First-principles data

## full-Heusler Co2FeAl
PBEsol results
unit cell volume: 178.1 Å³
number of atoms in the cell: 16
volume per atom: 11.13 Å³

## Ge3Si2 (I4_1/amd, tetragonal)
PET-OMat-S (machine-learned potential) results
unit cell volume: 446.3 Å³
number of formula units Z: 4
volume per atom: 22.31 Å³

## La2InS4Cl (C2/m, monoclinic)
WC results
volume of the conventional unit cell: 368.4 Å³
number of atoms in the cell: 16

## Mn2FeIr5 (Amm2)
r2SCAN results
unit cell volume (16 atoms): 218.9 Å³
volume per atom: 13.68 Å³

## C8H10Cl2O4Pb2 (P21/c)
r²SCAN+rVV10 results
conventional cell volume (52 atoms): 565.2 Å³
volume per atom: 10.87 Å³

## palladium arsenide (Pd7As) (Fm-3m, cubic)
r2SCAN results
unit cell volume: 479.0 Å³
number of atoms in the cell: 32

## barium tin lead sulfide (Ba4SnPb3S8) (P1, triclinic)
r2SCAN results
cell volume V (Z = 1): 493.4 Å³

## intermetallic TiRh2Al3 (Pm, monoclinic)
HSE06 results
volume of the unit cell (Z = 1): 86.97 Å³
volume per atom: 14.49 Å³

## Ba2HgAsSb (P2_1/m, monoclinic)
BLYP results
volume of the conventional unit cell: 405.4 Å³
number of atoms in the cell: 10

## CaAlSiH (P3m1, trigonal)
r2SCAN results
unit-cell volume: 69.76 Å³
number of formula units Z: 1

## Ag3PSe4 (Pmn21)
r2SCAN results
conventional cell volume (Z = 2): 389.3 Å³

## In2Ga3P3Se3 (Pmm2, orthorhombic)
MACE-MPA-0 (machine-learned potential) results
unit cell volume: 274.8 Å³
number of formula units Z: 1

## intermetallic Zr6Fe17Ir6 (Fm-3m, cubic)
r2SCAN results
unit-cell volume: 1743 Å³
number of formula units Z: 4
volume per atom: 15.03 Å³

## cesium rubidium silver selenide (CsRbAg2Se2) (P4mm, tetragonal)
LDA results
unit cell volume: 160.0 Å³
number of formula units Z: 1

## MgZrPt (P-62m)
SevenNet-l3i5 (machine-learned potential) results
unit-cell volume: 173.0 Å³
number of atoms in the cell: 9

## aluminum indium gallium oxide (AlInGa2O6) (P-3m1, trigonal)
PET-MAD-S 1.6 (machine-learned potential) results
cell volume V: 106.3 Å³
number of formula units Z: 1

## LiBiO2(OH)2 (P21/c)
r²SCAN+rVV10 results
volume of the unit cell: 310.1 Å³
number of formula units Z: 4
volume per atom: 9.690 Å³

## rubidium nickel phosphide (Rb2NiP2) (Cmcm, orthorhombic)
PBE results
unit-cell volume (20 atoms): 550.0 Å³

## ordered Ba0.8Sr0.2Te (R-3m, rhombohedral)
r2SCAN results
unit cell volume (hexagonal axes): 1282 Å³
number of atoms in the cell: 30

## intermetallic Ir2PdGa3 (P4/mmm, tetragonal)
r²SCAN+D3(BJ)+SOC results
unit cell volume: 83.53 Å³
number of atoms in the cell: 6

## CoPt7 (Fm-3m)
HISS results
remark: doubtful
volume of the conventional unit cell (Z = 4): 474.9 Å³

## intermetallic LiCaPtIn (F-43m, cubic)
r2SCAN results
volume of the unit cell: 312.6 Å³
number of atoms in the cell: 16

## KTaO3 (Pm-3m)
PET-OMAD-S+D3(BJ) (machine-learned potential) results
cell volume (5 atoms): 62.31 Å³
volume per atom: 12.46 Å³

## intermetallic HfTi2Fe6Sn3 (Immm, orthorhombic)
HSE06 results
unit cell volume (Z = 2): 328.7 Å³
volume per atom: 13.70 Å³

## Rb4SSe (P4/mmm)
LAK results
conventional cell volume (6 atoms): 247.8 Å³

## ordered CdS0.5Se0.25Te0.25 (Pm, monoclinic)
r2SCAN results
volume of the conventional unit cell (8 atoms): 228.8 Å³

## intermetallic Eu2Bi3 (Immm, orthorhombic)
HSE06 results
unit cell volume (Z = 2): 345.0 Å³
volume per atom: 34.50 Å³

## intermetallic Ca2Pt2Hg (Immm, orthorhombic)
r2SCAN results
volume of the conventional unit cell: 222.7 Å³
number of formula units Z: 2
volume per atom: 22.27 Å³

## Ag4Ga4Se3S5 (P1, triclinic)
r2SCAN results
cell volume V: 364.2 Å³
number of formula units Z: 1

## intermetallic Ca4Pd3Zn (Pmm2, orthorhombic)
MACE-MPA-0 (machine-learned potential) results
unit cell volume: 197.3 Å³
number of formula units Z: 1

## barium manganese oxide (BaMnO2) (P2_1/c, monoclinic)
r²SCAN+U results
volume of the unit cell: 272.6 Å³
number of atoms in the cell: 16
volume per atom: 17.04 Å³

## ordered K0.5Na0.5GaO2 (Pc, monoclinic)
HSE06 results
unit cell volume (16 atoms): 231.8 Å³